- Y2Te3 [Immm]: r2SCANh magnetic moment 0.00 μB per formula unit
- Ru2TaHfO8 [C2/m, #12]: hybrid DFT (HSE06) (remark: another spin order may be lower) magnetic moment 3.0 μB per formula unit